DFT results

## cubic Ag1 Br6 Rb2 Sc1 in #225
DFT (PBE) results
unit cell volume (40 atoms): 1351 Å³

## monoclinic Co3 Ge2 Si2 Zr1 in #6
DFT (PBEsol) results
unit cell volume (Z = 1): 107.5 Å³

## orthorhombic Co1 Ga3 Hf4 in #25
DFT (r2SCAN) results
unit cell volume (8 atoms): 143.4 Å³
volume per atom: 17.92 Å³

## monoclinic Co1 Ir1 Pd1 Y4 in #10
HSEsol+SOC results
unit cell volume (Z = 2): 301.9 Å³